DFT (r2SCAN) gives RhSbV [F-43m, no. 216] a lightness in the CIE L*a*b* color space of 74, an a* value of -6, a CIE 1976 b* coordinate of 2 and a colour coordinate C* (CIELAB) of 6. DFT (r2SCAN) predicts that As2BiPZr4 [P-6m2, no. 187] has a lightness in the CIE L*a*b* color space of 77, an a* value of 1, a CIE 1976 b* coordinate of 7 and a colour coordinate C* (CIELAB) of 7. DFT (r2SCAN) gives Mn2Co [I4/mmm] a lightness in the CIE L*a*b* color space of 78, an a* value of -2, a CIE 1976 b* coordinate of -3 and a colour coordinate C* (CIELAB) of 4. DFT (r2SCAN) predicts that Hf3Ni2Sc [Pmc21, no. 26] has a lightness in the CIE L*a*b* color space of 74, an a* value of 2, a CIE 1976 b* coordinate of 3 and a colour coordinate C* (CIELAB) of 4. DFT (r2SCAN) gives Cu2NiAl [Pmmn] a lightness in the CIE L*a*b* color space of 82, an a* value of 2, a CIE 1976 b* coordinate of 6 and a colour coordinate C* (CIELAB) of 6. DFT (r2SCAN) predicts that RuTa5 [C2/m, no. 12] has a lightness in the CIE L*a*b* color space of 81, an a* value of 0.00, a CIE 1976 b* coordinate of 1 and a colour coordinate C* (CIELAB) of 1. r2SCAN+rVV10 gives BaCuGeSr [R3m, no. 160] a lightness in the CIE L*a*b* color space of 69, an a* value of -1, a CIE 1976 b* coordinate of 2 and a colour coordinate C* (CIELAB) of 3. DFT (r2SCAN) gives Ni5YZn7 [Imm2, no. 44] a lightness in the CIE L*a*b* color space of 81, an a* value of 2, a CIE 1976 b* coordinate of 3 and a colour coordinate C* (CIELAB) of 3.